[HSE06] wurtzite AlN (P63mc), Zr on Al's site: net spin moment at charge +1 = 0 μB, net spin moment at charge 0 = 1 μB, net spin moment at charge -1 = 2 μB
[HSE06] beta-Ga2O3 (C2/m), Al on Ga's site next to S on O's site: net spin moment at charge +2 = 0 μB, net spin moment at charge 0 = 0 μB